First-principles data

monoclinic RhCoZr$_2$Sb$_2$ (Pm) | r²SCAN shifted to the HSE06 gap | calculated onset above band gap 0.75 eV | onset of direct absorption at 10 per μm 2.25 eV | direct absorption at 589 nm 2.6 per μm | efficiency of an ideal solar cell 0.5 μm thick by direct absorption 14.2 %
trigonal CuMgGdAs$_2$ (P3m1) | r²SCAN shifted to the HSE06 gap | calculated onset above band gap 0.78 eV | onset of direct absorption at 10 per μm 1.87 eV | direct absorption at 589 nm 35 per μm | efficiency of an ideal solar cell 0.5 μm thick by direct absorption 15.7 %
PbCu2SiS4 (P3221) | r²SCAN shifted to the HSE06 gap | calculated onset above band gap 0.30 eV | onset of direct absorption at 10 per μm 3.06 eV | direct absorption at 589 nm 0.00 per μm | efficiency of an ideal solar cell 0.5 μm thick by direct absorption 9.4 %
CdIn2NpCl8 (P2/m) | r²SCAN+rVV10 shifted to the HSE06 gap | calculated onset above band gap 0.03 eV | onset of direct absorption at 10 per μm 2.01 eV | direct absorption at 589 nm 9.1 per μm | efficiency of an ideal solar cell 0.5 μm thick by direct absorption 25.5 %
monoclinic SnCuNaS$_3$ (P2$_1$/m) | r²SCAN shifted to the HSE06 gap | calculated onset above band gap 0.01 eV | onset of direct absorption at 10 per μm 2.06 eV | efficiency of an ideal solar cell 0.5 μm thick by direct absorption 26.3 %
monoclinic IrScO$_4$ (P2$_1$/c) | r²SCAN shifted to the HSE06 gap | calculated onset above band gap 0.14 eV | onset of direct absorption at 10 per μm 1.37 eV | direct absorption at 589 nm 72 per μm | efficiency of an ideal solar cell 0.5 μm thick by direct absorption 29.0 %
monoclinic SnHgAg$_2$Te$_3$S (Cm) | r²SCAN+rVV10 shifted to the HSE06 gap | calculated onset above band gap 0.03 eV | onset of direct absorption at 10 per μm 1.45 eV | direct absorption at 589 nm 24 per μm | efficiency of an ideal solar cell 0.5 μm thick by direct absorption 16.6 %
Pb2SnAs2S6 (P-3) | r²SCAN shifted to the HSE06 gap with spin–orbit coupling | calculated onset above band gap 0.47 eV | onset of direct absorption at 10 per μm 1.64 eV | direct absorption at 589 nm 20 per μm | efficiency of an ideal solar cell 0.5 μm thick by direct absorption 19.1 %
orthorhombic NiMg$_2$Na$_2$H$_6$ (Pnma) | r²SCAN shifted to the HSE06 gap | calculated onset above band gap 0.32 eV | onset of direct absorption at 10 per μm 3.07 eV | direct absorption at 589 nm 0.00 per μm | efficiency of an ideal solar cell 0.5 μm thick by direct absorption 6.2 %
RbAg2MnCl8 (P-1) | r²SCAN+U+rVV10 shifted to the HSE06 gap | calculated onset above band gap 0.01 eV | onset of direct absorption at 10 per μm 1.60 eV | efficiency of an ideal solar cell 0.5 μm thick by direct absorption 32.7 %
monoclinic Cu$_2$Ba$_3$K$_2$Sb$_2$S$_{10}$ (C2/m) | r²SCAN+rVV10 shifted to the HSE06 gap | calculated onset above band gap 0.09 eV | onset of direct absorption at 10 per μm 2.75 eV | direct absorption at 589 nm 0.00 per μm | efficiency of an ideal solar cell 0.5 μm thick by direct absorption 14.9 %
NaCuCdS2 (P3m1) | r²SCAN shifted to the HSE06 gap | calculated onset above band gap 0.01 eV | onset of direct absorption at 10 per μm 3.87 eV | direct absorption at 589 nm 2.6 per μm | efficiency of an ideal solar cell 0.5 μm thick by direct absorption 30.4 %
monoclinic Co$_2$TeO$_3$ (C2/c) | r²SCAN+U shifted to the HSE06 gap | calculated onset above band gap 0.17 eV | onset of direct absorption at 10 per μm 1.48 eV | direct absorption at 589 nm 14 per μm | efficiency of an ideal solar cell 0.5 μm thick by direct absorption 28.0 %
monoclinic CdHgCsF$_6$ (C2/m) | r²SCAN shifted to the HSE06 gap | calculated onset above band gap 0.01 eV | onset of direct absorption at 10 per μm 1.97 eV | efficiency of an ideal solar cell 0.5 μm thick by direct absorption 23.6 %
orthorhombic Ga$_2$Te$_2$Se (Imm2) | r²SCAN+rVV10 shifted to the HSE06 gap | calculated onset above band gap 0.15 eV | onset of direct absorption at 10 per μm 2.66 eV | direct absorption at 589 nm 1.4 per μm | efficiency of an ideal solar cell 0.5 μm thick by direct absorption 19.3 %
monoclinic Mn$_2$Na$_3$SbS$_6$ (C2/m) | r²SCAN shifted to the HSE06 gap | calculated onset above band gap 0.09 eV | onset of direct absorption at 10 per μm 1.49 eV | direct absorption at 589 nm 1.5 per μm | efficiency of an ideal solar cell 0.5 μm thick by direct absorption 25.1 %
tetragonal TcCs$_2$I$_5$Br (I4mm) | r²SCAN+rVV10 shifted to the HSE06 gap | calculated onset above band gap 0.27 eV | onset of direct absorption at 10 per μm 2.33 eV | direct absorption at 589 nm 0.94 per μm | efficiency of an ideal solar cell 0.5 μm thick by direct absorption 19.1 %
tetragonal MoCuSbO$_6$ (P4$_2$nm) | r²SCAN+U shifted to the HSE06 gap | calculated onset above band gap 0.06 eV | onset of direct absorption at 10 per μm 2.30 eV | direct absorption at 589 nm 0.00 per μm | efficiency of an ideal solar cell 0.5 μm thick by direct absorption 16.5 %
orthorhombic CuTl$_2$LiSe$_2$ (Ibam) | r²SCAN+rVV10 shifted to the HSE06 gap | calculated onset above band gap 0.75 eV | onset of direct absorption at 10 per μm 1.99 eV | direct absorption at 589 nm 16 per μm | efficiency of an ideal solar cell 0.5 μm thick by direct absorption 13.7 %
InAlSe2 (P-1) | r²SCAN+rVV10 shifted to the HSE06 gap | calculated onset above band gap 0.52 eV | onset of direct absorption at 10 per μm 2.22 eV | direct absorption at 589 nm 9.5 per μm | efficiency of an ideal solar cell 0.5 μm thick by direct absorption 17.9 %
monoclinic Pd$_2$MnF$_8$ (C2/c) | r²SCAN+U shifted to the HSE06 gap | calculated onset above band gap 0.14 eV | onset of direct absorption at 10 per μm 2.34 eV | direct absorption at 589 nm 0.00 per μm | efficiency of an ideal solar cell 0.5 μm thick by direct absorption 16.3 %
tetragonal ordered CsSr$_{0.5}$Ca$_{0.5}$Sb (P$\bar{4}$m2) | r²SCAN+rVV10 shifted to the HSE06 gap | calculated onset above band gap 0.21 eV | onset of direct absorption at 10 per μm 2.55 eV | direct absorption at 589 nm 0.00 per μm | efficiency of an ideal solar cell 0.5 μm thick by direct absorption 13.5 %
monoclinic Zr$_2$AgNa$_3$Se$_6$ (C2/m) | r²SCAN shifted to the HSE06 gap | calculated onset above band gap 0.25 eV | onset of direct absorption at 10 per μm 2.14 eV | direct absorption at 589 nm 6.3 per μm | efficiency of an ideal solar cell 0.5 μm thick by direct absorption 19.7 %
triclinic C$_{24}$H$_{18}$Cl$_4$Mn$_2$N$_{12}$ (P$\bar{1}$) | r²SCAN+rVV10 shifted to the HSE06 gap | calculated onset above band gap 0.03 eV | onset of direct absorption at 10 per μm 4.68 eV | direct absorption at 589 nm 0.00 per μm | efficiency of an ideal solar cell 0.5 μm thick by direct absorption 9.4 %
orthorhombic Pt$_2$Rb$_3$O$_4$ (Cmcm) | r²SCAN shifted to the HSE06 gap | calculated onset above band gap 0.04 eV | onset of direct absorption at 10 per μm 1.17 eV | direct absorption at 589 nm 2.2 per μm | efficiency of an ideal solar cell 0.5 μm thick by direct absorption 28.5 %
monoclinic AlCa$_3$P$_3$ (P2$_1$/c) | r²SCAN shifted to the HSE06 gap | calculated onset above band gap 0.43 eV | onset of direct absorption at 10 per μm 2.72 eV | direct absorption at 589 nm 0.00 per μm | efficiency of an ideal solar cell 0.5 μm thick by direct absorption 8.5 %
orthorhombic PuCsSbO$_6$ (Imma) | r²SCAN shifted to the HSE06 gap | calculated onset above band gap 0.33 eV | onset of direct absorption at 10 per μm 3.32 eV | direct absorption at 589 nm 0.00 per μm | efficiency of an ideal solar cell 0.5 μm thick by direct absorption 5.1 %
rhombohedral SnCaSe$_3$ (R$\bar{3}$) | r²SCAN+rVV10 shifted to the HSE06 gap | calculated onset above band gap 0.23 eV | onset of direct absorption at 10 per μm 2.17 eV | direct absorption at 589 nm 6.6 per μm | efficiency of an ideal solar cell 0.5 μm thick by direct absorption 21.9 %
monoclinic HgSr$_2$O$_2$At$_2$ (C2/m) | r²SCAN shifted to the HSE06 gap with spin–orbit coupling | calculated onset above band gap 0.50 eV | onset of direct absorption at 10 per μm 3.66 eV | direct absorption at 589 nm 0.00 per μm | efficiency of an ideal solar cell 0.5 μm thick by direct absorption 6.0 %
trigonal MoW$_2$Te$_4$Se$_2$ (P3m1) | r²SCAN shifted to the HSE06 gap with spin–orbit coupling | calculated onset above band gap 0.73 eV | onset of direct absorption at 10 per μm 1.70 eV | direct absorption at 589 nm 27 per μm | efficiency of an ideal solar cell 0.5 μm thick by direct absorption 8.0 %
monoclinic BiAgCaTe$_3$ (P2$_1$/m) | r²SCAN shifted to the HSE06 gap with spin–orbit coupling | calculated onset above band gap 0.28 eV | onset of direct absorption at 10 per μm 1.39 eV | direct absorption at 589 nm 43 per μm | efficiency of an ideal solar cell 0.5 μm thick by direct absorption 16.2 %
tetragonal RuZnTeO$_6$ (P4$_2$nm) | r²SCAN shifted to the HSE06 gap | calculated onset above band gap 0.15 eV | onset of direct absorption at 10 per μm 2.94 eV | direct absorption at 589 nm 0.00 per μm | efficiency of an ideal solar cell 0.5 μm thick by direct absorption 13.4 %